DFT results

* YAgSe2 (P212121): r²SCAN largest longitudinal e 0.04 C/m², largest longitudinal d 1.0 pC/N, largest shear d 5.1 pC/N, size of hydrostatic d 0.0 pC/N, largest longitudinal g 6.9 mV m/N, largest thickness coupling k2 0.0 %
* Ag2Ga2SeS3 (C2): r²SCAN largest longitudinal e 0.29 C/m², largest longitudinal d 6.2 pC/N, largest shear d 17.4 pC/N, size of hydrostatic d 0.1 pC/N, largest longitudinal g 71.5 mV m/N, largest thickness coupling k2 1.0 %
* MgZnSnF6 (P312): r²SCAN largest longitudinal e 0.38 C/m², largest longitudinal d 10.0 pC/N, largest shear d 21.9 pC/N, size of hydrostatic d 0.0 pC/N, largest longitudinal g 50.7 mV m/N, largest thickness coupling k2 0.6 %
* MgGaAlO4 (P4122): r²SCAN largest longitudinal e 0.00 C/m², largest longitudinal d 0.0 pC/N, largest shear d 0.0 pC/N, size of hydrostatic d 0.0 pC/N, largest longitudinal g 0.0 mV m/N, largest thickness coupling k2 0.0 %
* Cu3TeS3Cl (R3m): r²SCAN largest longitudinal e 0.18 C/m², largest longitudinal d 5.6 pC/N, largest shear d 13.5 pC/N, size of hydrostatic d 1.2 pC/N, largest longitudinal g 55.6 mV m/N, largest thickness coupling k2 0.4 %
* NaFeO2 (P41212): r²SCAN+U and HSE06 largest longitudinal e 0.00 C/m², largest longitudinal d 0.0 pC/N, largest shear d 0.5 pC/N, size of hydrostatic d 0.0 pC/N, largest longitudinal g 0.0 mV m/N, largest thickness coupling k2 0.0 %
* HgGa4As4S (R3m): r²SCAN largest longitudinal e 0.20 C/m², largest longitudinal d 1.8 pC/N, largest shear d 2.9 pC/N, size of hydrostatic d 1.6 pC/N, largest longitudinal g 13.0 mV m/N, largest thickness coupling k2 0.2 %
* Ba2BiInSe5 (Cmc21): r²SCAN+rVV10 and r²SCAN largest longitudinal e 0.26 C/m², largest longitudinal d 6.4 pC/N, largest shear d 13.7 pC/N, size of hydrostatic d 3.9 pC/N, largest longitudinal g 45.2 mV m/N, largest thickness coupling k2 0.7 %
* MgCr2O6 (Amm2): r²SCAN+U and HSE06 largest longitudinal e 0.31 C/m², largest longitudinal d 5.9 pC/N, largest shear d 12.3 pC/N, size of hydrostatic d 2.5 pC/N, largest longitudinal g 141 mV m/N, largest thickness coupling k2 3.0 %
* Y4AgBiS8 (R3m): r²SCAN+rVV10 and r²SCAN largest longitudinal e 0.37 C/m², largest longitudinal d 4.4 pC/N, largest shear d 5.1 pC/N, size of hydrostatic d 3.1 pC/N, largest longitudinal g 33.5 mV m/N, largest thickness coupling k2 1.0 %